DFT results

Na₂CoS₂ in No. 72 was studied in PBE, where its density equals 2.76 g/cc, its formation energy ΔE_cp relative to the most competing phases equals 85 meV per atom and its energy of cohesion equals 3.42 eV/atom.

BaAgTeF in No. 129 was studied in PET-OMAD-S (machine-learned potential), where its volume per atom equals 24 Å³ per atom.

ordered Sc₀.₅In₀.₅N in No. 123 (-1% biaxial strain parallel to (001)) was studied in PBEsol, where its lowest Γ-point phonon frequency excluding acoustic modes (imaginary reported as negative) equals 154.3 cm-1.

Within r2SCAN+rVV10, K₂IrTlH₆ in No. 225 is found to have a density of 5.82 g/cc, a formation energy ΔE_cp relative to the most competing phases of 26 meV per atom and an energy of cohesion of 2.90 eV/atom.